We ran PBE+D3(BJ) on InGaN2 (space group P-4m2) and found that its volume of the conventional unit cell is 54.10 Å³, its number of formula units Z is 1 and its volume per atom is 13.52 Å³. When trigonal Al15 B1 Ga32 O72 (space group P3) is calculated with r2SCAN, the volume of the conventional unit cell (120 atoms) is 1110 Å³. We ran PET-OMAD-S (machine-learned potential) on tetragonal Ag3 Ba2 Se2 Te2 (space group I4/mmm) and found that its unit cell volume is 519.7 Å³ and its number of formula units Z is 2. We ran LDA on tetragonal intermetallic PtCu$_2$In (space group I$\bar{4}$m2) and found that its volume of the conventional unit cell (8 atoms) is 111.8 Å³.